[r2SCAN+U+rVV10] TiGaTl2Cl6 in P-1: on-site magnetic moment m_Ti = 0.83 μ_B
[r2SCAN+rVV10] PaLiCl6 in C2/m: elastic modulus c11 = 37.4 GPa, elastic modulus c12 = 5.9 GPa, elastic modulus c13 = 14.7 GPa, elastic modulus c22 = 21.3 GPa, elastic modulus c23 = 5.6 GPa, elastic modulus c33 = 39.6 GPa
[TASK] K2NiF4-type Ca2SiO4(001) surface in I4/mmm, 11.6 Å film: VBM depth below vacuum = 3.82 eV
[rVV10] Heusler Pd2ZrAl in Fm-3m: enthalpy of formation = -0.78 eV per atom